Computed values

## MgCd₃O₄ in P4̄3m
r²SCAN results
remark: signs depend on the cell's orientation
electrons' part of the Pockels coefficient (r41): 5.36 pm/V

## CsAcSe₂ in R3̄m
r2SCAN+rVV10 results
energy above hull: 0.0 meV/atom
cohesive energy: 4.61 eV/atom
density: 5.63 g/cm³
formation energy with spin-orbit coupling: -2.101 eV/atom

## cubic perovskite RbGeI₃(110) grown on tetragonal HgCdTe₂(100) [zincblende (110)]
r2SCAN+rVV10 results
work of separation: 0.312 J/m²
shortest distance across: 2.71 Å
interface dipole: 0.495 eV

## Hf₆SiBi₂ in P6̄2m
r²SCAN results
interband ε2 (0.5 eV): 27
interband ε2 (0.75 eV): 35
interband ε2 (1 eV): 30
interband ε2 (1.25 eV): 28
interband ε2 (1.5 eV): 30
interband ε2 (2 eV): 30

## BaSrLaBiO₆ in P1̄
HSE06 results
calculated band gap: 3.51 eV

## C₃H₉N₉O in P2₁
r2SCAN+rVV10 results
energy above hull: 94 meV/atom
cohesive energy: 4.35 eV/atom
density: 1.68 g/cm³

## Cs₂VF₅ in P4/mmm
r2SCAN+U results
bulk modulus: 25 GPa

## Cs3Dy2US6 in C2/m
r2SCAN+rVV10 results
formation energy: -2.03 eV per atom

## La₂Mo₂O₇ in Pnnm, V_Mo⁰, molybdenum chemical potential at its upper limit
r2SCAN+U results
change of net moment: 2 μB

## Zn3AsCl3 in Pm
r²SCAN results
static dielectric constant: 8.5

## Na₂NbO₂(AsO₄) in C2/c, (100) slab, terminated by half a plane of Na, with O beneath, from the bulk band edges
r²SCAN results
surface electron affinity: 2.24 eV

## BaCl₂·H₂O in Pnma, Clᵢ, defect formation energy minimized over growth conditions
r2SCAN with HSE06 band edges results
formation energy with Fermi level in mid gap: 1.11 eV